DFT results

Formula, Space group, Theory, Result
C13H19NO4S, No. 4, r2SCAN+rVV10, "electrons per atom (filled shells, C 2p) 2.8; band centre from the valence band top (filled shells, C 2p) -4.91 eV; electrons per atom (filled shells, H 1s) 0.7; band centre from the valence band top (filled shells, H 1s) -5.00 eV; electrons per atom (filled shells, O 2p) 4.6; band centre from the valence band top (filled shells, O 2p) -3.86 eV"
Ge2Ir2TaV, No. 6, r2SCAN meta-GGA, "electrons per atom (filled shells, Ge 4s) 1.4; band centre from the valence band top (filled shells, Ge 4s) -9.07 eV; electrons per atom (filled shells, Ge 4p) 3.1; band centre from the valence band top (filled shells, Ge 4p) -3.36 eV"
AgBa2Ge4Zn3, No. 115, r2SCAN meta-GGA, "electrons per atom (filled shells, Ba 5p) 6.0; band centre from the Fermi level (filled shells, Ba 5p) -13.36 eV; electrons per atom (filled shells, Ag 4d) 9.8; band centre from the Fermi level (filled shells, Ag 4d) -4.93 eV; electrons per atom (filled shells, Zn 3d) 10; band centre from the Fermi level (filled shells, Zn 3d) -7.40 eV"
Ca2PdSi2, No. 12, r2SCAN meta-GGA, "electrons per atom (filled shells, Pd 4d) 9.4; band centre from the Fermi level (filled shells, Pd 4d) -3.42 eV; electrons per atom (filled shells, Si 3p) 3.5; band centre from the Fermi level (filled shells, Si 3p) -2.37 eV"
L21 Ru2SnTi, -, r2SCAN meta-GGA, "electrons per atom (filled shells, Ru 4d) 7.5; band centre from the valence band top (filled shells, Ru 4d) -3.09 eV; electrons per atom (filled shells, Ti 3d) 2.7; band centre from the valence band top (filled shells, Ti 3d) -3.04 eV; electrons per atom (filled shells, Sn 5s) 1.2; band centre from the valence band top (filled shells, Sn 5s) -9.35 eV"
Co3FeTi2, No. 164, r2SCAN meta-GGA, "electrons per atom (filled shells, Ti 3d) 3.0; band centre from the Fermi level (filled shells, Ti 3d) -2.40 eV; electrons per atom (filled shells, Fe 3d) 6.5; band centre from the Fermi level (filled shells, Fe 3d) -3.70 eV; electrons per atom (filled shells, Co 3d) 7.8; band centre from the Fermi level (filled shells, Co 3d) -2.69 eV"
BFe3Ga, No. 12, r2SCAN meta-GGA, "electrons per atom (filled shells, B 2p) 2.8; band centre from the Fermi level (filled shells, B 2p) -5.03 eV"
RuSiSm, No. 129, r2SCAN meta-GGA, "electrons per atom (filled shells, Sm 5d) 2.1; band centre from the Fermi level (filled shells, Sm 5d) -2.08 eV; electrons per atom (filled shells, Ru 4d) 7.5; band centre from the Fermi level (filled shells, Ru 4d) -2.51 eV; electrons per atom (filled shells, Si 3p) 2.8; band centre from the Fermi level (filled shells, Si 3p) -3.12 eV"
O12Sb5Y, No. 166, r2SCAN meta-GGA, "electrons per atom (filled shells, O 2p) 5.0; band centre from the valence band top (filled shells, O 2p) -2.45 eV"
NbZnZr2, No. 123, r2SCAN meta-GGA, "electrons per atom (filled shells, Zr 4d) 3.3; band centre from the Fermi level (filled shells, Zr 4d) -1.41 eV; electrons per atom (filled shells, Nb 4d) 4.4; band centre from the Fermi level (filled shells, Nb 4d) -1.26 eV; electrons per atom (filled shells, Zn 3d) 9.9; band centre from the Fermi level (filled shells, Zn 3d) -7.15 eV"
HgPbRb2, No. 63, r2SCAN meta-GGA, "electrons per atom (filled shells, Rb 4p) 6.0; band centre from the valence band top (filled shells, Rb 4p) -12.83 eV; electrons per atom (filled shells, Hg 5d) 9.9; band centre from the valence band top (filled shells, Hg 5d) -7.27 eV; electrons per atom (filled shells, Pb 6s) 1.8; band centre from the valence band top (filled shells, Pb 6s) -8.06 eV"
AlAuCa, No. 129, r2SCAN meta-GGA, "electrons per atom (filled shells, Au 5d) 9.7; band centre from the Fermi level (filled shells, Au 5d) -5.35 eV; electrons per atom (filled shells, Al 3p) 2.6; band centre from the Fermi level (filled shells, Al 3p) -3.30 eV"
AlC2Mn4Zn, No. 187, r2SCAN meta-GGA, "electrons per atom (filled shells, C 2p) 3.4; band centre from the Fermi level (filled shells, C 2p) -5.30 eV"
P2W, No. 12, r2SCAN meta-GGA, "electrons per atom (filled shells, W 5d) 5.2; band centre from the Fermi level (filled shells, W 5d) -3.81 eV; electrons per atom (filled shells, P 3p) 3.4; band centre from the Fermi level (filled shells, P 3p) -4.95 eV"
ClF6NbO2, No. 59, r2SCAN+rVV10, "electrons per atom (filled shells, F 2p) 5.5; band centre from the valence band top (filled shells, F 2p) -1.38 eV"
La2Pd2Se, R-3m, r2SCAN+rVV10, "electrons per atom (filled shells, Se 4p) 4.6; band centre from the Fermi level (filled shells, Se 4p) -3.77 eV"
SiTe2Y3, No. 71, r2SCAN+rVV10, "electrons per atom (filled shells, Te 5p) 4.5; band centre from the Fermi level (filled shells, Te 5p) -4.18 eV"
ordered In0.25Al0.75N, No. 8, r2SCAN meta-GGA, "electrons per atom (filled shells, N 2p) 4.5; band centre from the valence band top (filled shells, N 2p) -2.56 eV"
Mg2MnTi3S8, R-3m, r2SCAN meta-GGA, "electrons per atom (filled shells, Mn 3d) 5.3; band centre from the Fermi level (filled shells, Mn 3d) -3.38 eV; electrons per atom (filled shells, Ti 3d) 2.6; band centre from the Fermi level (filled shells, Ti 3d) -3.17 eV; electrons per atom (filled shells, S 3p) 5.0; band centre from the Fermi level (filled shells, S 3p) -3.76 eV"
CuSc2Sn6, No. 65, r2SCAN meta-GGA, "electrons per atom (filled shells, Sn 5p) 2.7; band centre from the Fermi level (filled shells, Sn 5p) -3.31 eV"
C14H13N5O5S, P-1, r2SCAN+rVV10, "electrons per atom (filled shells, C 2p) 2.6; band centre from the valence band top (filled shells, C 2p) -5.68 eV; electrons per atom (filled shells, H 1s) 0.6; band centre from the valence band top (filled shells, H 1s) -6.29 eV; electrons per atom (filled shells, O 2p) 4.7; band centre from the valence band top (filled shells, O 2p) -3.89 eV"
AgBr2F4Pt, No. 12, r2SCAN meta-GGA, "electrons per atom (filled shells, F 2p) 5.6; band centre from the Fermi level (filled shells, F 2p) -3.81 eV"
AuPtTi6, No. 200, r2SCAN meta-GGA, "electrons per atom (filled shells, Ti 3d) 3.0; band centre from the Fermi level (filled shells, Ti 3d) -1.27 eV; electrons per atom (filled shells, Pt 5d) 8.8; band centre from the Fermi level (filled shells, Pt 5d) -4.12 eV; electrons per atom (filled shells, Au 5d) 9.4; band centre from the Fermi level (filled shells, Au 5d) -5.64 eV"
In2Pd8Te, No. 123, r2SCAN meta-GGA, "electrons per atom (filled shells, Te 5s) 1.7; band centre from the Fermi level (filled shells, Te 5s) -13.00 eV; electrons per atom (filled shells, Te 5p) 4.0; band centre from the Fermi level (filled shells, Te 5p) -4.98 eV"
AuBa4Sr, No. 11, r2SCAN meta-GGA, "electrons per atom (filled shells, Ba 5p) 6.0; band centre from the Fermi level (filled shells, Ba 5p) -14.58 eV; electrons per atom (filled shells, Au 5d) 9.8; band centre from the Fermi level (filled shells, Au 5d) -4.58 eV"
HfIrRuZn, No. 216, r2SCAN meta-GGA, "electrons per atom (filled shells, Hf 5d) 3.0; band centre from the Fermi level (filled shells, Hf 5d) -2.79 eV; electrons per atom (filled shells, Ru 4d) 7.6; band centre from the Fermi level (filled shells, Ru 4d) -1.76 eV; electrons per atom (filled shells, Ir 5d) 8.1; band centre from the Fermi level (filled shells, Ir 5d) -2.63 eV"
BLa2NiPt6, No. 166, r2SCAN meta-GGA, "electrons per atom (filled shells, La 5d) 2.0; band centre from the Fermi level (filled shells, La 5d) -3.21 eV; electrons per atom (filled shells, La 4f) 0.2; band centre from the Fermi level (filled shells, La 4f) -2.52 eV; electrons per atom (filled shells, Ni 3d) 8.7; band centre from the Fermi level (filled shells, Ni 3d) -2.14 eV"
F4MgRa, No. 36, r2SCAN meta-GGA, "electrons per atom (filled shells, F 2p) 5.8; band centre from the valence band top (filled shells, F 2p) -1.12 eV"
Pd2Te, No. 62, r2SCAN meta-GGA, "electrons per atom (filled shells, Pd 4d) 9.3; band centre from the Fermi level (filled shells, Pd 4d) -2.99 eV; electrons per atom (filled shells, Te 5s) 1.7; band centre from the Fermi level (filled shells, Te 5s) -12.55 eV; electrons per atom (filled shells, Te 5p) 4.0; band centre from the Fermi level (filled shells, Te 5p) -4.69 eV"
C26H24N6O4, No. 2, r2SCAN+rVV10, "electrons per atom (filled shells, N 2p) 3.4; band centre from the valence band top (filled shells, N 2p) -5.60 eV"
In2O6Te, No. 136, r2SCAN meta-GGA, "electrons per atom (filled shells, In 5s) 0.5; band centre from the valence band top (filled shells, In 5s) -5.28 eV; electrons per atom (filled shells, In 5p) 0.7; band centre from the valence band top (filled shells, In 5p) -3.59 eV; electrons per atom (filled shells, Te 5s) 0.7; band centre from the valence band top (filled shells, Te 5s) -9.57 eV"
CaZn, Cmcm, r2SCAN meta-GGA, "electrons per atom (filled shells, Zn 3d) 10; band centre from the Fermi level (filled shells, Zn 3d) -7.34 eV"